Within GFN1-xTB (tight binding), CuPt-ordered Ga2PAs (R3m) is found to have a unit cell volume (hexagonal axes) of 277.9 Å³ and a number of formula units Z of 3.
NiRhB (C2/m) was studied in r2SCAN, where its unit cell volume equals 119.4 Å³ and its number of formula units Z equals 4.
KZnH3 (Pm-3m) was studied in r2SCAN, where its unit cell volume (Z = 1) equals 55.50 Å³ and its volume per atom equals 11.10 Å³.
Within r2SCAN+rVV10, Bi7As9O23 (P1) is found to have a unit cell volume (39 atoms) of 597.9 Å³ and a volume per atom of 15.33 Å³.
YSc3O6 (P21/m) was studied in HSE06, where its unit cell volume equals 229.2 Å³ and its number of formula units Z equals 2.
Ti2VWSi8 (C222) was studied in PBE, where its unit cell volume (Z = 2) equals 328.7 Å³.
CdSeO3 (Pnma) was studied in r2SCAN, where its unit cell volume (20 atoms) equals 272.6 Å³.
Within optPBE-vdW, CaGa2Sb (P4/mmm) is found to have a unit cell volume (4 atoms) of 96.53 Å³.
Within PBE+D3(BJ), HfTe2 (P-3m1) is found to have a unit cell volume (3 atoms) of 85.62 Å³.
Pb8S3Se5 (P2/m) was studied in PET-OMAD-S (machine-learned potential), where its unit cell volume equals 438.9 Å³ and its number of atoms in the cell equals 16.
Na2Pb3UTe6 (C2/m) was studied in r2SCAN+rVV10, where its unit cell volume (24 atoms) equals 795.6 Å³ and its volume per atom equals 33.15 Å³.
chalcopyrite AgInSe2 was studied in HISS+SOC, where its unit cell volume equals 445.3 Å³ and its number of atoms in the cell equals 16.
YAgNi (Imma) was studied in PBEsol, where its unit cell volume (Z = 4) equals 211.6 Å³.
Within r2SCAN+U, KMnO4 (Pnma) is found to have a unit cell volume of 375.6 Å³ and a number of formula units Z of 4.
Within r2SCAN, VRu2P (Cmcm) is found to have a unit cell volume (16 atoms) of 209.1 Å³.
Within HSE06, Rh5RuAl6 (Cmmm) is found to have a unit cell volume (Z = 2) of 313.1 Å³.
Within r2SCAN, Li6Cr3Be2Si6F6 (I4/mmm) is found to have a unit cell volume (Z = 2) of 458.2 Å³ and a volume per atom of 9.960 Å³.
Within PET-OMat-S (machine-learned potential), Zn3S2Se (P2/m) is found to have a unit cell volume of 223.2 Å³ and a number of formula units Z of 2.
Pb2Ti4O9ClF (Cm) was studied in PBEsol, where its unit cell volume (34 atoms) equals 457.9 Å³.
Within r2SCAN+rVV10, Ir2SiO7 (R-3m) is found to have a unit cell volume (hexagonal axes) of 739.8 Å³, a number of atoms in the cell of 60 and a volume per atom of 12.33 Å³.
BaSnZr2O6 (Pmm2) was studied in PET-MAD-S 1.6 (machine-learned potential), where its unit cell volume equals 147.6 Å³, its number of atoms in the cell equals 10 and its volume per atom equals 14.76 Å³.
Hf6ZnBi2 (P-62m) was studied in PBEsol, where its unit cell volume (Z = 1) equals 192.1 Å³ and its volume per atom equals 21.34 Å³.
Within r2SCAN+rVV10, BaAg2AlTe4 (I-42m) is found to have a unit cell volume of 499.2 Å³ and a number of formula units Z of 2.
Within SevenNet-0 (machine-learned potential), CsTiSSe (Pmm2) is found to have a unit cell volume (4 atoms) of 133.9 Å³.